Calculated properties

* Ta2H (space group R3): r²SCAN cell volume V (hexagonal axes, 27 atoms) 354.2 Å³